Simulation summary

PdTe (P6₃mc) by r²SCAN => crystal density 7.389 g cm⁻³, avg. NN distance rNN 2.594 angstrom, unit cell dimension a 3.968 angstrom, lattice parameter c 7.714 angstrom, minimum pair distance r_min around Pd sites 2.594 angstrom [experimental value: PdTe (kotulskite, nickeline type, P63/mmc): density 9.18 g/cm³]